First-principles data

orthorhombic CoTe2 (No. 58)
functional: r2SCAN meta-GGA
cell volume (Z = 2): 134.2 Å³

TiPb2Ba3O9 (No. 164)
functional: HSE06 hybrid DFT
cell volume (Z = 1): 216.9 Å³